Computed values

tetragonal Al1 Au1 In1 [P4/nmm, tetragonal] | r2SCAN | shear modulus 34.2 GPa | Young's modulus 91.7 GPa | Poisson ratio 0.34 | density 9.10 g/cm³ | hydrostatic bulk modulus 94.8 GPa | universal anisotropy index 0.28
SrMgCuGe2 [I-4m2] | r2SCAN | unscreened plasma energy of free electrons 4.32 eV | least unscreened plasma energy over polarisations 3.82 eV | lowest plasmon 13.79 eV | sunlight absorbed by an opaque piece 52 % | daylight through a 10 nm film 31 % | width of hyperbolic range 0.00 eV